DFT results

| compound | symmetry | system | theory | remark | result |
|---|---|---|---|---|---|
| Br6KU | Cc, no. 9 | - | r²SCAN+rVV10 | - | ΔE_hull 0.0 meV/atom; cohesive energy 3.56 eV/atom; calculated density 4.21 g/cm3; SOC-corrected formation energy -1.599 eV/atom |
| Zn2Si2AsP3 | C2 | Nb on Si's site, in the growth that favours it most | r²SCAN with HSE06 band edges | - | midgap formation energy 2.27 eV |
| Cu2Ni | P-3m1, no. 164 | - | BLYP | - | mean atomic volume 12.0 Å3/atom |
| Sc3GaN | Pm-3m | - | PET-OMAD-S (machine-learned potential) | without LO-TO splitting | highest Γ-point phonon frequency 537 1/cm |
| LiFeGe2O6 | C2/c | - | r²SCAN+U | - | Curie-Weiss temperature θCW -68 K |
| Sb4Te3 | R-3m, no. 166 | - | r²SCAN+rVV10 | - | lightness in the CIE L*a*b* color space 88; colour parameter a* 1; CIE b* -3; chroma C* 3 |
| LaMgPt | P-62m, no. 189 | - | r2SCAN | - | zz component of the La electric-field-gradient tensor in its principal axis system -3.27 ×10²¹ V/m²; quadrupole asymmetry parameter for lanthanum 0.61; absolute value of eQV_zz/h at the lanthanum nucleus 16.3 MHz; maximum lanthanum nuclear quadrupole resonance (NQR) frequency 3.36 MHz; zz component of the Mg electric-field-gradient tensor in its principal axis system 0.86 ×10²¹ V/m²; quadrupole asymmetry parameter for magnesium 0.25 |
| CoFe2Ni3 | Cmmm, no. 65 | - | r2SCAN | - | modulus of rigidity 90.2 GPa; modulus of elasticity in tension 235 GPa; Poisson's ratio ν 0.31; calculated density 8.72 g/cm3; hydrostatic bulk modulus 201 GPa; universal anisotropy index (5G_V/GR + KV/KR − 6) 1.8 |
| F-43m SiC(110) on Im-3 CoSb3(110) | - | - | r²SCAN+rVV10 | - | shortest interfacial contact distance 1.98 Å |
| Pm-3m Ti3AlC(110) on P-1 Te3SeO8(001) | - | - | r²SCAN+rVV10 | this method failed a lab check: work of separation | ideal work of separation (W_sep) 6.39 J m-2 |
| NaAlSi3O8 | Pc | - | r2SCAN | - | absolute value of eQV_zz/h at the aluminum nucleus 0.955 MHz; maximum aluminum nuclear quadrupole resonance (NQR) frequency 0.271 MHz |
| La4CoIr | Cmmm | - | r2SCAN | - | Ir 5d PDOS per atom integrated over occupied states 8.0; barycentre of the filled part of the Ir 5d band referenced to the Fermi energy -2.98 eV |
| Pd3Ga | I4/mcm | - | r2SCAN | - | plasma energy 4.41 eV; RMS Fermi velocity 4.68 ×10⁵ m/s; electrical resistivity times electron MFP 12.9 ×10⁻¹⁶ Ω m²; smallest intraband plasma frequency 4.31 eV; ωp,max 4.45 eV; figure of merit ρλ along the optimal transport axis 12.3 ×10⁻¹⁶ Ω m² |
| Co2Fe | Cmcm, no. 63 | - | HSE06 | - | calculated VBM–CBM gap 0.00 eV |
| IrNiRuV | Pmmm, no. 47 | 193Ir Mössbauer spectroscopy | r2SCAN | - | Ir isomer shift relative to Ir metal 1.38 mm/s |
| In2SSeTe | Cc, no. 9 | - | PBEsol | - | conduction-band effective mass 0.21 m₀ |